DFT results

Within DFT (r2SCAN), AgTaO3 [R-3c] is found to have a unit-cell volume (hexagonal axes, 30 atoms) of 364.2 Å³. Zr5Ge3 [P63/mcm] was studied in hybrid DFT (HSE06), where its unit cell volume equals 314.4 Å³ and its number of formula units Z equals 2. CrMoS6 [Fm-3m, #225] was studied in DFT-PBE, where its volume of the unit cell (Z = 4) equals 773.4 Å³ and its volume per atom equals 24.17 Å³. Al6Cu6Y [Immm, #71] was studied in DFT-PBE, where its unit cell volume (26 atoms) equals 382.1 Å³. Within HSE06+D3, Mg2TeBr2 [R3m] is found to have a conventional cell volume (hexagonal axes, 30 atoms) of 765.3 Å³. PbZr2SiO8 [I-4m2, #119] was studied in PET-MAD-S 1.6 (machine-learned potential), where its volume of the unit cell equals 299.4 Å³ and its number of formula units Z equals 2. Within EAM (force field), NiPd4Fe3 [I4/mmm, #139] is found to have a volume of the unit cell of 212.9 Å³ and a number of formula units Z of 2. Within AM05, CoRuMn2Ge2 [P-6m2, #187] is found to have a cell volume V (6 atoms) of 75.22 Å³.